DFT results

r2SCAN predicts that SrNdCuS<sub>3</sub> [Pnma] has an electron density-of-states effective mass of 0.73 mₑ, an effective density of states in the conduction band at 300 K of 1.6e+19 cm⁻³, an energy distance from the lowest conduction band to the next of 0.25 eV, a m<sub>h</sub> of 1.5 mₑ, a valence band DOS mass of 1.9 mₑ and a VB effective density of states at 300 K of 6.8e+19 cm⁻³. r2SCAN gives Ag<sub>8</sub>Zn<sub>2</sub>Sn [C2/m] an interband part of Im ε(ω) at a photon energy of 0.5 eV of 68, an interband part of Im ε(ω) at a photon energy of 0.75 eV of 43, an interband part of Im ε(ω) at a photon energy of 1 eV of 30, an interband part of Im ε(ω) at a photon energy of 1.25 eV of 32, an interband part of Im ε(ω) at a photon energy of 1.5 eV of 26 and an interband part of Im ε(ω) at a photon energy of 2 eV of 18. r2SCAN predicts that Sc<sub>2</sub>Mg<sub>2</sub>Cu<sub>3</sub> [R-3m] has a bulk modulus B of 70 GPa. HSE06 predicts that Ca2AlO4 [I4/mmm] (remark: doubtful: it includes the strain energy of another functional's geometry) has an E<sub>f</sub> of -2.65 eV atom⁻¹. r2SCAN predicts that SrInAl [C2/m] has an interband part of Im ε(ω) at a photon energy of 3 eV of 17 and an interband part of Im ε(ω) at a photon energy of 5 eV of 3.7. r2SCAN shifted to the HSE06 gap gives Na<sub>4</sub>ZnPd<sub>3</sub>O<sub>8</sub> [C2/m] a long-wavelength refractive index of 2.43, an ion-clamped dielectric constant of 5.91, a RI at 589 nm of 2.85, an optical anisotropy Δn in the long-wavelength limit of 0.476, a 589 nm birefringence of 1.026 and an energy at which direct absorption first reaches 1 per micrometre of 2.13 eV. r2SCAN gives Co<sub>8</sub>NiCu<sub>6</sub> [P-3m1] a volume of 11.0 A^3/atom. r2SCAN gives LaIr<sub>2</sub>O<sub>6</sub> [P-31m] a per-axis rms displacement of La atoms from equilibrium at 298 K of 0.084 Å, a per-axis rms displacement of Ir atoms from equilibrium at 298 K of 0.068 Å and a per-axis rms displacement of O atoms from equilibrium at 298 K of 0.093 Å. HSE06 predicts that Pb<sub>4</sub>Sn<sub>3</sub>Te<sub>7</sub> [R3m] (-3.6% biaxial (0001) strain at constant perpendicular cell length) has a calculated band-gap energy of 0.15 eV. PBEsol gives Sn<sub>5</sub>S<sub>2</sub>SeTe<sub>2</sub> [R-3m] (+1.6% biaxial (0001) strain at constant perpendicular cell length) a calculated band-gap energy of 0.00 eV. r2SCAN gives Zr3Cu8 [Pnma] a mean Bader atomic volume of zirconium of 14.3 Å3 and a mean Bader atomic volume of copper of 14.3 Å3. r2SCAN gives CaIrGa<sub>4</sub> [Cmcm] a ratio of absorption cross-section to particle volume for a small sphere suspended in water at wavelengths of 400 to 700 nm of 16 μm²/μm³ and a ratio of absorption cross-section to particle volume for a small sphere suspended in water at wavelengths of 700 to 1350 nm of 4.1 μm²/μm³. optPBE-vdW predicts that CsBaBr<sub>3</sub> [Pnma] has a calculated band-gap energy of 4.33 eV. r2SCAN+rVV10 predicts that C<sub>6</sub>H<sub>8</sub>Cl<sub>2</sub>N<sub>2</sub>O<sub>2</sub>Zn [Pc] has an E<sub>f</sub> of -0.48 eV atom⁻¹. r2SCAN+U gives LiMnScCl<sub>6</sub> [P-31c] an E<sub>f</sub> of -2.06 eV atom⁻¹. SOGGA gives Zr<sub>3</sub>Ni<sub>4</sub>Ge<sub>4</sub> [Immm] (remark: doubtful: it includes the strain energy of another functional's geometry) an E<sub>f</sub> of -0.84 eV atom⁻¹.